Computed values

crystal & functional & remark & ω$_{max}$(Γ) [1/cm] \\
\hline
double perovskite MnO$_6$Sr$_2$U & r2SCAN+U & without LO-TO splitting & 691 \\